compound & symmetry & experimental value & method & result \\
\hline
Zn2SnSiN4 & Pmn21 & - & r²SCAN & electronic permittivity 5.61; ionic permittivity 4.86; refractive index 2.37; birefringence 0.070; reflectance below the gap 0.165; electronic polarisability 13.6 Å³ per formula unit \\
hexagonal copper(I) thiocyanate & P6_3mc & - & r²SCAN & electronic permittivity 4.59; ionic permittivity 0.71; refractive index 2.14; birefringence 0.563; reflectance below the gap 0.132; electronic polarisability 8.82 Å³ per formula unit \\
ZrICl2 & Cmcm & - & r2SCAN+rVV10 shifted to the HSE06 gap & electronic permittivity 12.6; birefringence at long wavelengths 3.502; birefringence at 589 nm 1.977; onset of direct absorption at 1 per μm 1.03 eV; calculated onset above band gap 0.15 eV \\
tetragonal CaInMo2O8 & I-4 & - & HSE06 & electronic permittivity 4.86; refractive index 2.20; birefringence 0.137; reflectance below the gap 0.141; electronic polarisability 19.6 Å³ per formula unit \\
triclinic copper(II) arsenate & P-1 & Cu3(AsO4)2 (lammerite, P21/c): refractive index 1.9 (at 589 nm) & r2SCAN and HSE06 & electronic permittivity 3.58; ionic permittivity 3.81; refractive index 1.89; birefringence 0.184; reflectance below the gap 0.095; electronic polarisability 17.0 Å³ per formula unit \\
tetragonal Ba2ZrTiN4 & P4mm & - & HSE06 & electronic permittivity 6.47; refractive index 2.54; birefringence 0.059; reflectance below the gap 0.190; electronic polarisability 21.1 Å³ per formula unit \\
NiSc2TiO6 & R3 & - & HSE06 & electronic permittivity 4.59; refractive index 2.14; birefringence 0.049; reflectance below the gap 0.132; electronic polarisability 14.1 Å³ per formula unit \\
post-aragonite barium carbonate & - & BaCO3 (aragonite type, Pnma): refractive index 1.62 (average over the principal directions); BaCO3 (witherite, Pnma): size of the birefringence 0.148 (at 589 nm, gamma minus alpha) & HSE06 & electronic permittivity 2.97; refractive index 1.72; birefringence 0.160; reflectance below the gap 0.071; electronic polarisability 6.30 Å³ per formula unit \\
BiPdSbO6 & P312 & - & HSE06 & electronic permittivity 6.04; refractive index 2.46; birefringence 0.140; reflectance below the gap 0.178; electronic polarisability 17.8 Å³ per formula unit \\
monoclinic AsOF & Cc & - & r2SCAN and r2SCAN+rVV10 & electronic permittivity 2.97; ionic permittivity 2.33; refractive index 1.72; birefringence 0.183; reflectance below the gap 0.070; electronic polarisability 4.49 Å³ per formula unit \\
LiNdTiO4 & P4/nmm & - & r²SCAN & electronic permittivity 4.51; ionic permittivity 17.5; refractive index 2.12; birefringence 0.072; reflectance below the gap 0.130; electronic polarisability 10.8 Å³ per formula unit \\
triclinic Ca(HSeO3)2·H2O & P-1 & - & r²SCAN & electronic permittivity 2.84; ionic permittivity 3.37; refractive index 1.68; birefringence 0.074; reflectance below the gap 0.065; electronic polarisability 14.9 Å³ per formula unit \\
orthorhombic germanium difluoride & Pnma & - & HSE06 & electronic permittivity 2.90; refractive index 1.70; birefringence 0.089; reflectance below the gap 0.068; electronic polarisability 4.29 Å³ per formula unit \\
monoclinic GeSiON2 & Cm & - & r²SCAN & electronic permittivity 3.51; ionic permittivity 3.00; refractive index 1.87; birefringence 0.107; reflectance below the gap 0.092; electronic polarisability 6.92 Å³ per formula unit \\
chalcopyrite-type zinc silicon phosphide & - & electronic permittivity 9.68 (along c, 300 K, infrared reflectivity), refractive index 3.06 (at 900 nm, in the basal plane, 300 K), size of the birefringence 0.007 (at 2066 nm, 300 K) & HSE06 & electronic permittivity 8.87; refractive index 2.98; birefringence 0.013; reflectance below the gap 0.247; electronic polarisability 13.1 Å³ per formula unit \\
monoclinic Ag2TeSe2S & Cc & - & r2SCAN and r2SCAN+rVV10 & electronic permittivity 13.4; ionic permittivity 7.67; refractive index 3.66; birefringence 0.244; reflectance below the gap 0.326; electronic polarisability 27.3 Å³ per formula unit \\
pyrochlore mercury pyroantimonate & - & - & r²SCAN & electronic permittivity 5.01; ionic permittivity 9.02; refractive index 2.24; birefringence 0.000; reflectance below the gap 0.146; electronic polarisability 19.2 Å³ per formula unit \\
sphene (calcium titanium silicate) & C2/c & refractive index 1.86 (titanite, at 589 nm, least principal value); CaTiSiO5 (titanite, P21/c): size of the birefringence 0.12 (single crystal, natural gem) & HSE06 & electronic permittivity 3.81; refractive index 1.95; birefringence 0.183; reflectance below the gap 0.104; electronic polarisability 10.6 Å³ per formula unit \\
monoclinic GeSiSe3 & C2/m & - & HSE06 & electronic permittivity 7.14; refractive index 2.67; birefringence 0.339; reflectance below the gap 0.207; electronic polarisability 20.2 Å³ per formula unit \\
monoclinic C4H8Br2CdN8 & P2_1/c & - & r2SCAN and r2SCAN+rVV10 & electronic permittivity 3.06; ionic permittivity 2.68; refractive index 1.75; birefringence 0.308; reflectance below the gap 0.074; electronic polarisability 26.7 Å³ per formula unit \\
orthorhombic CaTi2O5 & Pmmn & - & r²SCAN & electronic permittivity 3.98; ionic permittivity 7.86; refractive index 2.00; birefringence 0.095; reflectance below the gap 0.110; electronic polarisability 12.2 Å³ per formula unit \\
cubic AgGaCr4Se8 & F-43m & - & HSE06 & electronic permittivity 9.70; refractive index 3.12; birefringence 0.000; reflectance below the gap 0.264; electronic polarisability 53.6 Å³ per formula unit \\
triclinic MnGa2TeS3 & P1 & - & HSE06 & electronic permittivity 5.80; refractive index 2.41; birefringence 0.063; reflectance below the gap 0.171; electronic polarisability 25.0 Å³ per formula unit \\
tetragonal La2Fe2O3S2 & I4/mmm & - & r2SCAN and HSE06 & electronic permittivity 5.56; ionic permittivity 19.4; refractive index 2.36; birefringence 0.132; reflectance below the gap 0.163; electronic polarisability 21.0 Å³ per formula unit \\